Simulation summary

## cubic Ag<sub>2</sub>O (space group Pn-3m)
MACE-MPA-0+D3(BJ) (machine-learned potential) results
volume of the unit cell: 108.4 Å³
number of atoms in the cell: 6
volume per atom: 18.06 Å³

## Al<sub>3</sub>Cu<sub>2</sub>NiY<sub>3</sub> (space group P-62m)
PBEsol results
volume of the unit cell: 164.6 Å³
number of atoms in the cell: 9

## diamond (C)
PBE results
volume of the unit cell: 45.60 Å³
number of atoms in the cell: 8

## V<sub>2</sub>MnBaK<sub>2</sub>O<sub>8</sub> (space group P-3m1)
r2SCAN results
volume of the unit cell (14 atoms): 206.7 Å³

## KClF<sub>2</sub> (space group R-3m)
HSE06 results
volume of the unit cell (hexagonal axes, 12 atoms): 222.8 Å³
volume per atom: 18.57 Å³

## Zn<sub>3</sub>RhAs<sub>3</sub> (space group P1)
r²SCAN+rVV10 results
volume of the unit cell: 1269 Å³
number of formula units Z: 10

## Cu<sub>2</sub>MoO<sub>7</sub>Se (space group P2<sub>1</sub>/c)
r²SCAN+rVV10 results
volume of the unit cell: 584.3 Å³
number of formula units Z: 4

## CuNbO<sub>5</sub>C (space group P2<sub>1</sub>)
r²SCAN+rVV10 results
volume of the unit cell: 221.8 Å³
number of formula units Z: 2
volume per atom: 13.86 Å³

## HgAg<sub>2</sub>SiS<sub>2</sub>Te<sub>2</sub> (space group C2)
PBEsol results
volume of the unit cell (16 atoms): 408.8 Å³

## CeZrTaO6 (space group Cm)
PBE results
volume of the unit cell (Z = 2): 269.3 Å³
volume per atom: 14.96 Å³

## ordered PbHf<sub>0.5</sub>Zr<sub>0.5</sub>O<sub>3</sub> (space group P4/mmm)
PBE results
volume of the unit cell: 144.0 Å³
number of atoms in the cell: 10
volume per atom: 14.40 Å³

## Hf2ZrGeO8 (space group I-42m)
HSEsol results
volume of the unit cell (Z = 2): 254.2 Å³

## Au<sub>4</sub>NaKRb<sub>2</sub>Se<sub>2</sub>S<sub>2</sub> (space group Imm2)
PBE0 results
volume of the unit cell: 748.2 Å³
number of formula units Z: 2
volume per atom: 31.17 Å³

## Ge<sub>8</sub>SSe<sub>6</sub>Te (space group Cmmm)
r2SCAN results
volume of the unit cell: 717.2 Å³
number of formula units Z: 2

## ScNaSe<sub>2</sub> (space group R-3m)
AM05 results
volume of the unit cell (hexagonal axes, 12 atoms): 274.3 Å³
volume per atom: 22.86 Å³

## Sc3Bi2S (space group C2/m)
LDA results
volume of the unit cell (12 atoms): 267.3 Å³